{"compound": "AgZn2InTe4", "space_group": "I-42m", "method": "G0W0 from r2SCAN (with r2SCAN's spin-orbit coupling added)", "theoretical direct QP gap minus fundamental QP gap (G_0W_0, SOC included) [eV]": 0.00}